- potassium stannate (K₂SnO₃) [Pnma, orthorhombic], gap: HSE06, wavelength: 589, thickness: 500: an independent-particle absorption spectrum (r2SCAN, shifted to HSE06's gap) calculated height of the onset of absorption above the band gap 0.16 eV, refractive index at 589 nm 1.74, birefringence at 589 nm 0.039
- Li2TaNbO6 [R3]: an independent-particle absorption spectrum (r2SCAN, shifted to HSE06's gap) calculated height of the onset of absorption above the band gap 0.07 eV, birefringence at 589 nm 0.059, refractive index at 589 nm 2.17
- Na₂SrMg₂Ge₂ [R3̄m, rhombohedral]: an independent-particle absorption spectrum (r2SCAN, shifted to HSE06+D3's gap) calculated height of the onset of absorption above the band gap 0.74 eV